beta-Co2As2O7 [C2/m]
functional: G0W0 from HSE06
minimum spin-conserving direct band gap (HSE06+G0W0): 4.73 eV
splitting between majority- and minority-spin conduction band edges in HSE06-based G0W0: 0.00 eV
G₀W₀(HSE06) fundamental gap: 4.73 eV
valence band edge spin splitting (HSE06+G0W0): 0.00 eV